First-principles data

| Crystal | Symmetry | Case | Functional | Remark | Result |
|---|---|---|---|---|---|
| CaCo2Ge2 | I4/mmm | neutral V_Co, Co-rich | r2SCAN meta-GGA | - | formation energy of the unrelaxed defect 1.15 eV; Δμ_tot 0.2 μB |
| stannite CZGeS | - | neutral V_Zn, Zn-rich | r2SCAN meta-GGA | - | formation energy of the unrelaxed defect 2.37 eV; Δμ_tot 0.0 μB |
| Ba4In2Te2S5 | P4/mbm | neutral V_In, In-rich | r2SCAN+rVV10 | - | formation energy of the unrelaxed defect 4.98 eV; Δμ_tot 1 μB |
| MnFe2Ge3 | Cmmm | neutral V_Mn, Mn-rich | r2SCAN meta-GGA | - | formation energy of the unrelaxed defect 1.19 eV; Δμ_tot 2.5 μB |
| Y2P4O13 | C222_1 | neutral V_O, site 4b at 0 0.41 0.25, O-rich | r2SCAN meta-GGA | - | formation energy of the unrelaxed defect 5.42 eV; Δμ_tot 0.0 μB |
| DyAgPb | P6_3mc | neutral V_Pb, Pb-rich | r2SCAN meta-GGA | ends as Ag on Pb's site beside a vacancy of Ag | formation energy of the unrelaxed defect 3.10 eV; ΔM_tot (excluding 4f moments) 0.0 μB |
| LiBC | P63/mmc | neutral Li vacancy, Li-rich | r2SCAN meta-GGA | - | formation energy of the unrelaxed defect 2.13 eV |
| BaFe2P2 | I4/mmm | neutral V_Fe, Fe-rich | r2SCAN meta-GGA | - | formation energy of the unrelaxed defect 1.35 eV; Δμ_tot 2.8 μB |
| BaB2S3O13 | Pnma | neutral V_Ba, Ba-rich | r2SCAN meta-GGA | - | formation energy of the unrelaxed defect 13.29 eV; Δμ_tot 2 μB |
| 2H-molybdenum(IV) selenide | - | neutral V_Se, Se-rich | r2SCAN+rVV10 | - | formation energy of the unrelaxed defect 3.22 eV; Δμ_tot 0.0 μB |
| CaCu3Co4O12 | Im-3 | neutral V_O, O-rich | r2SCAN+U | - | formation energy of the unrelaxed defect 2.51 eV |
| Ir2Al9 | P2_1/c | neutral V_Al, site 2a at 0 0 0, Al-rich | r2SCAN meta-GGA | - | formation energy of the unrelaxed defect 1.99 eV; Δμ_tot 0.0 μB |
| Nd2BiO2 | I4/mmm | neutral O vacancy, O-rich | r2SCAN meta-GGA | - | formation energy of the unrelaxed defect 6.33 eV |
| BaMo3Te3 | P63/m | neutral Ba vacancy, Ba-rich | r2SCAN+rVV10 | - | formation energy of the unrelaxed defect 2.58 eV; Δμ_tot 0.0 μB |
| thorium digermanide | Cmcm | neutral V_Ge, site 4c at 0 0.75 0.25, Ge-rich | r2SCAN meta-GGA | - | formation energy of the unrelaxed defect 1.62 eV |
| chalcostibite CuSbS2 | Pnma | neutral Sb vacancy, Sb-rich | r2SCAN+rVV10 | - | formation energy of the unrelaxed defect 2.32 eV |
| praseodymium ruthenate | Fd-3m | neutral V_Ru, Ru-rich | r2SCAN meta-GGA | - | formation energy of the unrelaxed defect 6.56 eV |
| Ca2ZnAsP | Cmc2_1 | neutral V_P, P-rich | r2SCAN meta-GGA | - | formation energy of the unrelaxed defect 3.66 eV |
| MgMnGe | P4/nmm | neutral V_Ge, Ge-rich | r2SCAN meta-GGA | - | formation energy of the unrelaxed defect 2.44 eV; Δμ_tot 0.0 μB |
| Cu2HgSnTe3S | Cm | neutral V_Sn, Sn-rich | r2SCAN+rVV10 | - | formation energy of the unrelaxed defect 2.79 eV; Δμ_tot 0.0 μB |
| ZrTi2N | Cmmm | neutral V_N, N-rich | r2SCAN meta-GGA | - | formation energy of the unrelaxed defect 4.70 eV; Δμ_tot 0.0 μB |
| Mg6Cu16Si7 | Fm-3m | neutral V_Cu, site 32f at 0.33 0.33 0.33, Cu-rich | r2SCAN meta-GGA | - | formation energy of the unrelaxed defect 0.72 eV; Δμ_tot 0.0 μB |
| Rb6Si10O23 | Amm2 | neutral V_O, site 4c at 0.25 0 0.52, O-rich | r2SCAN meta-GGA | - | formation energy of the unrelaxed defect 5.58 eV; Δμ_tot 0.0 μB |
| Ag2GaAlO4 | P-3m1 | neutral V_Al, Al-rich | r2SCAN meta-GGA | - | formation energy of the unrelaxed defect 12.91 eV; Δμ_tot 3 μB |
| K2NiF4-type dibarium stannate | - | neutral V_Ba, Ba-rich | r2SCAN meta-GGA | - | formation energy of the unrelaxed defect 10.21 eV |
| mercuric tungstate | C2/c | neutral V_O, site 8f at 0.1 0.09 0.03, O-rich | r2SCAN meta-GGA | - | formation energy of the unrelaxed defect 4.44 eV; Δμ_tot 0.0 μB |
| InGa7As8 | F-43m | neutral V_Ga, site 24g at 0.0 0.25 0.25, Ga-rich | r2SCAN meta-GGA | - | formation energy of the unrelaxed defect 3.91 eV |
| La2ScMgO | P4/mmm | neutral O vacancy, O-rich | r2SCAN meta-GGA | - | formation energy of the unrelaxed defect 7.19 eV; Δμ_tot 0.0 μB |